{"formula": "Na6CSe", "sg": "P-6m2, No. 187", "xc": "GGA-PBEsol", "cell volume V [Å³]": 179.6, "number of atoms in the cell": 8}
{"formula": "ZrNiCu4", "sg": "F-43m", "xc": "EAM (force field)", "volume of the unit cell (Z = 4) [Å³]": 305.9, "volume per atom [Å³]": 12.74}
{"formula": "TaPt2Pd", "sg": "Pmmn, No. 59", "xc": "vdW-DF", "unit-cell volume (Z = 2) [Å³]": 130.8}
{"formula": "ZnAt2", "sg": "P-3m1, No. 164", "xc": "r²SCAN+D3(BJ)", "unit-cell volume (3 atoms) [Å³]": 104.7}
{"formula": "InBP2", "sg": "P-4m2, No. 115", "xc": "r2SCAN meta-GGA", "cell volume [Å³]": 142.7, "number of formula units Z": 2}
{"formula": "InAl2Sb3", "sg": "P3m1", "xc": "PET-OMAD-S (machine-learned potential)", "volume of the conventional unit cell [Å³]": 185.0, "number of atoms in the cell": 6, "volume per atom [Å³]": 30.84}
{"formula": "Sr2Ni9B6", "sg": "R-3c", "xc": "r2SCAN meta-GGA", "unit cell volume (hexagonal axes, 102 atoms) [Å³]": 1192}
{"formula": "Pt3Ni3P2", "sg": "P-4m2, No. 115", "xc": "GGA-PBEsol", "conventional cell volume [Å³]": 101.2, "number of atoms in the cell": 8}